With rVV10, we obtain for S₃Se₃Sn₂V in R3 a volume of the conventional unit cell (hexagonal axes, Z = 3) of 646.3 Å³.
With r²SCAN, we obtain for N₃Pb₂Sc₄ in P3̄m1 a volume of the conventional unit cell (Z = 1) of 150.9 Å³ and a volume per atom of 16.77 Å³.
Calculations on FeNi₉Pt₂ in P4/mmm with PET-OMat-S (machine-learned potential) yield a unit cell volume (12 atoms) of 141.0 Å³ and a volume per atom of 11.75 Å³.
With PET-OMat-S (machine-learned potential), we obtain for N₅Nb₂Ru₂Zr in Imm2 a cell volume (Z = 2) of 213.5 Å³.
Calculations on Pb2HgS3 in C2/m with PET-OMAD-S (machine-learned potential) yield a unit cell volume of 292.4 Å³, a number of formula units Z of 2 and a volume per atom of 24.37 Å³.
With MS-B86bl, we obtain for PbTa₂ in I4/mmm a unit cell volume (Z = 2) of 117.7 Å³ and a volume per atom of 19.62 Å³.
With PET-OMat-S+D3(BJ) (machine-learned potential), we obtain for hexagonal Gd₂O₃ in P3̄m1 a conventional cell volume of 70.59 Å³ and a number of atoms in the cell of 5.
Calculations on F₄₈Fe₁₅MgRb₁₆ in Fmmm with r2SCAN+U yield a unit cell volume (Z = 4) of 4640 Å³.
Calculations on HfMg₄Sc₆Zr in I4/mmm with GGA-PBEsol yield a volume of the conventional unit cell of 546.4 Å³ and a number of atoms in the cell of 24.
Calculations on HfSeTeTl in P3m1 with r2SCAN+rVV10 yield a cell volume V of 118.1 Å³ and a number of atoms in the cell of 4.
With MACE-MPA-0 (machine-learned potential), we obtain for Ca₃FeNb₂O₉ in P3̄m1 a unit cell volume of 193.4 Å³ and a number of atoms in the cell of 15.
Calculations on Al₂TiW in Pmmm with r²SCAN yield a volume of the conventional unit cell (Z = 1) of 61.93 Å³ and a volume per atom of 15.48 Å³.
Calculations on SrMgIrGa in R3m with rVV10 yield a cell volume V (hexagonal axes) of 289.0 Å³, a number of formula units Z of 3 and a volume per atom of 24.09 Å³.
With PET-OMat-S (machine-learned potential), we obtain for Cu₂HgS₂Se₂Sn in C2 a unit-cell volume (Z = 2) of 378.2 Å³.
With GGA-PBEsol, we obtain for Ag₆NbSbSe₆Te₂ in R3m a cell volume V (hexagonal axes, Z = 3) of 1501 Å³ and a volume per atom of 31.28 Å³.
Calculations on Hg₂Mg₃Te₅ in I4̄m2 with GGA-PBEsol yield a cell volume V of 677.7 Å³, a number of atoms in the cell of 20 and a volume per atom of 33.88 Å³.
Calculations on AgCaF₆Sc in P3 with PET-MAD-S 1.6 (machine-learned potential) yield a conventional cell volume (Z = 1) of 104.8 Å³ and a volume per atom of 11.64 Å³.
With LDA, we obtain for Mn2B in I4/mcm a cell volume V of 99.62 Å³ and a number of formula units Z of 4.
With r²SCAN, we obtain for Hf₄Ti₃ in P6₃/m a unit cell volume (Z = 2) of 282.8 Å³.
With r²SCAN, we obtain for AlSi₂Th₂ in Immm a unit cell volume of 223.4 Å³ and a number of formula units Z of 2.
With r²SCAN, we obtain for FeGeS in Pmn2₁ a conventional cell volume (Z = 2) of 84.24 Å³.
With r2SCAN+SOC, we obtain for C₂Cs in I4/mmm a unit cell volume (Z = 2) of 177.4 Å³ and a volume per atom of 29.56 Å³.
With r2SCAN+D4, we obtain for CaCdN₄Si₂ in I4̄ a unit-cell volume (16 atoms) of 189.4 Å³ and a volume per atom of 11.84 Å³.
Calculations on N₃Nb₂Ta in P6̄m2 with PET-OMat-S (machine-learned potential) yield a volume of the conventional unit cell of 66.31 Å³, a number of formula units Z of 1 and a volume per atom of 11.05 Å³.
Calculations on tetragonal BaO₃Ti with r²SCAN yield a cell volume V of 64.74 Å³ and a number of atoms in the cell of 5.
Calculations on MgGeAs2 in I-42d with HSE06 yield a volume of the unit cell (Z = 4) of 395.2 Å³.
Calculations on Mn₆NbOs₃ in R32 with r²SCAN yield a unit-cell volume (hexagonal axes) of 925.8 Å³ and a number of formula units Z of 6.
Calculations on α-cristobalite O₂Si in P4₁2₁2 with r2SCAN+D4 yield a volume of the conventional unit cell (Z = 4) of 164.8 Å³.
Calculations on N₂NbV in P3m1 with PET-MAD-S 1.6 (machine-learned potential) yield a conventional cell volume (4 atoms) of 47.27 Å³.
With GGA-PBE, we obtain for TlAu7O4 in C2/m a volume of the conventional unit cell (24 atoms) of 473.6 Å³.
With r2SCAN+rVV10, we obtain for NaCu3Te2 in R-3m a volume of the conventional unit cell (hexagonal axes) of 363.6 Å³ and a number of atoms in the cell of 18.
Calculations on BiCaMoNaO₆ in P2₁ with r²SCAN yield a unit cell volume (Z = 2) of 325.8 Å³.